RuRh2Al3 (P4/mmm, No. 123) by r²SCAN => absorption of a small sphere in water (400 to 700 nm) 19 μm²/μm³, absorption of a small sphere in water (700 to 1350 nm) 7.8 μm²/μm³
Ca2PtZn2 (C2/c, No. 15) by r²SCAN => elastic constant (C11) 77.2 GPa, elastic constant (C12) 22.5 GPa, elastic constant (C13) 58.3 GPa, elastic constant (C22) 73.5 GPa, elastic constant (C23) 46.4 GPa, elastic constant (C33) 75.1 GPa